Computed values

crystal, space group, case, functional, "electronic band gap used (HSE06 hybrid functional, spin-orbit effects included) [eV]"
Ca2PoI2, R-3m, "temperature: 300, bands: hse06, carriers: holes, doping: 19", r2SCAN's bands fitted to HSE06's (with spin-orbit coupling), 2.29
α-PdCl2, Pnnm, -, r2SCAN's bands fitted to HSE06's (with spin-orbit coupling), 2.33
CaAl2Se4, R-3m, "temperature: 300, bands: hse06, carriers: holes, doping: 19", r2SCAN's bands fitted to HSE06's (with spin-orbit coupling), 1.67
CuZn2AlS4, I-42m, "temperature: 300, bands: hse06, carriers: holes, doping: 19", r2SCAN's bands fitted to HSE06's (with spin-orbit coupling), 3.08
demicheleite-(Cl) (BiSCl), Pnma, "temperature: 300, bands: hse06, carriers: electrons, doping: 19", r2SCAN's bands fitted to HSE06's (with spin-orbit coupling), 1.91